Within MEAM (force field), CaMg [Cmmm] is found to have a conventional cell volume of 367.3 Å³ and a number of atoms in the cell of 12. Within r2SCAN meta-GGA, V4FeTe4 [I4/m] is found to have a unit-cell volume (18 atoms) of 373.2 Å³. Within MACE-MPA-0 (machine-learned potential), RbNdO2 [R-3m] is found to have a conventional cell volume (hexagonal axes, 12 atoms) of 233.4 Å³ and a volume per atom of 19.45 Å³. diamond cubic Si [Fd-3m] was studied in HSE06+D3, where its unit cell volume equals 156.7 Å³, its number of atoms in the cell equals 8 and its volume per atom equals 19.59 Å³. Y2CoAl4Ge2 [I4/mmm] was studied in r2SCAN meta-GGA, where its conventional cell volume equals 329.0 Å³ and its number of formula units Z equals 2. Li2BaSiO4 (barium lithium orthosilicate) [I-42m] was studied in r2SCAN meta-GGA, where its conventional cell volume (16 atoms) equals 197.1 Å³ and its volume per atom equals 12.32 Å³. Ta3W2Cu [P4/mmm] was studied in HSE06 hybrid DFT, where its unit cell volume (Z = 1) equals 97.89 Å³ and its volume per atom equals 16.31 Å³. Within DFT (PBE), Cd3ZnO4 [C2/m] is found to have a unit cell volume of 202.9 Å³, a number of atoms in the cell of 16 and a volume per atom of 12.68 Å³.